r2SCAN with the coupling to phonons predicts that Al3Mg (space group P3m1) has a Sommerfeld coefficient γ (r2SCAN, SOC-corrected where applicable) of 4.81 mJ/(mol K²).